Calculated properties

With r2SCAN+rVV10, we obtain for NpHgCl5 (P-1, triclinic) a mh* (2° from b) of 16 mₑ and a hole mass 2° off the bc-plane normal of 41 mₑ.

With r2SCAN+U+rVV10, we obtain for CsNaFe2Br8 (P-1) an effective hole mass 11° away from the [1−10] direction of 2.1 mₑ, an effective hole mass 13° away from the [110] direction of 7.1 mₑ and a hole effective mass mh* at 5° from [001] of 40 mₑ.

With r2SCAN, we obtain for PaTlTeO6 (P-31c, trigonal) an effective mass of holes in the a–b plane of 1.3 mₑ and a hole effective mass along the c axis of 0.60 mₑ.

Calculations on Ga2SbS4 (P4/nnc, tetragonal) with r2SCAN yield an effective mass of holes in the a–b plane of 1.9 mₑ and a hole effective mass along the c axis of 5.1 mₑ.